DFT results

PBEsol run on rhombohedral Ba₂CdTeO₆ in R-3, rhombohedral finished: hole mass (harmonic mean over directions) = 1.951 m_e
r2SCAN with HSE06 band edges run on normal spinel magnesium aluminium oxide, substitutional praseodymium on the magnesium site, Δμ at the growth limit of lowest defect ΔHf (remark: further charges may be stable) finished: formation energy with Fermi level at valence band top (charge +1) = -1.97 eV, formation energy with Fermi level at valence band top (charge 0) = 4.76 eV
r2SCAN run on tetragonal TiNiAl₂ in P4/mmm, tetragonal finished: volume = 13.8 Å³ per atom
AM05 run on hexagonal copper(I) chromite in P6₃/mmc, hexagonal, ++−− spin pattern finished: theoretical band gap = 0.92 eV [experiment: CuCrO2 (R-3m): band gap 3.2 eV]